First-principles data

BiAlTe (Cmc2_1, No. 36)
functional: HSE06
computed bandgap: 0.0 eV

WSnV2S8 (Pmm2, No. 25)
functional: HSE06+D3(BJ)
computed bandgap: 0.0 eV

MnZnCu2S4 (I-42m, No. 121)
functional: HSE06
computed bandgap: 0.0 eV

HgBi2O4 (C2/m)
functional: PBEsol+D3(BJ)
computed bandgap: 2.1 eV

Ca2PF (Pmmn, No. 59), biaxially strained by +2% in the (001) plane
functional: r2SCANh
computed bandgap: 2.1 eV

NpCoCsSe3 (Cmcm, No. 63)
functional: HSE06
computed bandgap: 0.8 eV

V2NiO6 (C2/m, No. 12)
functional: r2SCAN+U+rVV10
computed bandgap: 2.5 eV

NbVRu3Si2 (R3m), +3% biaxial strain in the (0001) plane
functional: HSE06
computed bandgap: 0.7 eV

Sn3Co2Y3 (C2/m, No. 12)
functional: HSE06
computed bandgap: 0.0 eV

Zn3LaCa2(110) surface (P4/mmm, No. 123), 10.2 Å thick film
functional: HSE12s
computed bandgap: 0.0 eV

V3HfO6 (R-3, No. 148)
functional: HSE06
computed bandgap: 2.3 eV

Al2Te5 (I4/m)
functional: HSE06
computed bandgap: 1.8 eV